Calculated properties

ClPS (P3m1, no. 156) / rev-vdW-DF2 / elastic constant C13: 11.17 GPa / elastic constant C33: 35.48 GPa / elastic constant C44: 10.65 GPa / Poisson's ratio (Hill average): 0.322
Ba2I2O (Ibam, no. 72), absolute temperature 300 K / r2SCAN+rVV10 / frequency below which heat is carried in 100 nm grains (50%): 39 cm-1 / frequency below which heat is carried in 100 nm grains (90%): 255 cm-1
As2BFeO6 (C2/c, no. 15) / r2SCAN+U+rVV10 / hole density of states mass: 7.2 m_e / effective density of valence states at 300 K: 4.9e+20 per cm³ / distance to the next valence band of its spin: 0.06 eV
Mo2O7Zn (P2_1, no. 4), Mo on the Zn site / r2SCAN with HSE06 band edges / transition level above valence band (+4/+3): 1.73 eV / transition level below conduction band (+4/+3): 3.12 eV / transition level above valence band (+3/+2): 1.99 eV / transition level below conduction band (+3/+2): 2.86 eV / transition level above valence band (+2/+1): 2.63 eV / transition level below conduction band (+2/+1): 2.22 eV
CoNi5 (P-6m2), (11-20) surface, 4.9 Å film / hybrid DFT (HSE06) (remark: doubtful: the run may have ended in a false, metastable or unconverged electronic or spin state) / net magnetic moment: 1.1 μB/atom
hafnium trisulfide (P2_1/m, no. 11) / DFT-LDA / lowest optical phonon at the zone centre (negative if imaginary): 74.54 cm⁻¹
Gd3Mg2Au3In (Amm2), 155Gd Mössbauer spectrum / DFT (r2SCAN) / mean isomer shift against a source in SmPd3: 0.34 mm/s
CrS14Si2Y6 (P1, no. 1) / DFT (r2SCAN) / electron mass (at 4° from the normal to the bc plane): 2.1 m_e / electron mass (at 9° from b): 3.9 m_e / electron mass (at 10° from the normal to the ab plane): 8.3 m_e